| formula | symmetry | case | method | remark | result |
|---|---|---|---|---|---|
| FeSi-type AlPt | - | - | BEEF-vdW | - | near-Fermi-level density of states (DOS, window half-width ≈ 0.2 eV) 0.244 states/eV per atom |
| Ga2MnSe4 | I-42m, no. 121 | - | r2SCAN meta-GGA | - | zz component of the Mn electric-field-gradient tensor in its principal axis system -2.00 ×10²¹ V/m²; manganese electric field gradient (EFG) asymmetry parameter 0.00; abs(C_Q) for Mn 15.9 MHz; highest ν_NQR(Mn) 4.78 MHz; zz component of the Ga electric-field-gradient tensor in its principal axis system 0.25 ×10²¹ V/m²; gallium electric field gradient (EFG) asymmetry parameter 0.00 |
| Co3W | Pm-3m, no. 221 | - | r2SCAN meta-GGA | - | average net Bader charge per W atom 0.76 e; average net Bader charge per Co atom -0.25 e |
| CuInS2 (110) [I-42d] on a GaAs (110) [F-43m] substrate | - | - | r²SCAN+rVV10 | - | interfacial separation energy per unit area 1.43 J/m^2; closest atomic contact across the interface 2.35 Å; dipole at the interface 0.11 eV |
| LiRuRhSn | F-43m | - | r²SCAN+rVV10 | - | D_calc 9.47 g/cm^3; decomposition energy (negative if stable) 159 meV per atom; cohesive energy 4.64 eV atom⁻¹; D(E_F) 0.85 per eV per atom |
| cubic NiAs2 | - | - | r²SCAN + spin-orbit coupling | The undoped crystal's own electrons and holes change the coefficient by 10 μV/K or more up to 10²¹ per cm³ at 300 K, up to 10²¹ at 600 K and up to 10²¹ at 900 K, and the second set's often at heavier doping and lower temperature too. Those values hang on the overlap, and on giving electrons and holes the same relaxation time. r2SCAN can close a real gap. HSE06 gives these bands no gap | number density of carriers of each sign without doping at 300 K 7e+20 cm^-3; number density of carriers of each sign without doping at 600 K 8.1e+20 cm^-3; number density of carriers of each sign without doping at 900 K 9.7e+20 cm^-3 |
| TiZrCa2N4 | P2/m, no. 10 | - | HSE06 hybrid DFT | - | calculated VBM–CBM gap 1.06 eV |
| CuPt4La2Sb3 | P-4m2, no. 115 | - | r2SCAN meta-GGA | - | imaginary part of the interband dielectric function at 0.5 eV 55; imaginary part of the interband dielectric function at 0.75 eV 36; imaginary part of the interband dielectric function at 1 eV 22; imaginary part of the interband dielectric function at 1.25 eV 19; imaginary part of the interband dielectric function at 1.5 eV 16; imaginary part of the interband dielectric function at 2 eV 16 |
| LiCaBrCl2 | P21/m | - | r²SCAN+rVV10 | - | hole effective mass at 8° from the c axis 3.3 m0; effective mass of holes in the b direction 3.7 m0; effective mass of holes at 8° to the bc-plane normal 4.5 m0 |
| 1T-TiTe2 | P-3m1 | on the lattice of TaTe2 | rVV10 | - | frequency of the lowest Γ-point optical mode (negative values denote imaginary frequencies) 92.50 cm^-1 |
| BaSi2P2 | P42mc | interstitial H, in the growth that favours it most | r²SCAN with HSE06 band edges | - | energy of defect formation with the Fermi level at the gap centre 1.41 eV |
| Sb2Se2Te | R3m, no. 160 | - | r²SCAN+rVV10 | - | E_f -0.23 eV atom⁻¹ |